First-principles data

Compound  Space group  Theory  Magnetization M [μB/atom]
Ga2Si2O7  P-1, triclinic  DFT (r2SCAN)  0.00